First-principles data

YCuGe (space group P6_3/mmc) by r²SCAN -> plasma frequency 2.6 eV, ⟨v_F²⟩^(1/2) 0.37 ×10⁶ m/s, N(EF) for both spins 0.37 per eV per atom, λ 0.34, electron-phonon coupling parameter for transport 0.36, energy below which phonons contribute 50% of the transport coupling constant λtr 15 meV
PaVO4F (space group C2/m) by r²SCAN -> EFG tensor eigenvalue Vzz for V -6.15 ×10²¹ V/m², V quadrupolar asymmetry parameter ηQ 0.51, magnitude of the V quadrupole coupling constant 7.73 MHz, max. NQR freq. (V) 1.61 MHz, EFG tensor eigenvalue Vzz for F 4.15 ×10²¹ V/m², F quadrupolar asymmetry parameter ηQ 0.18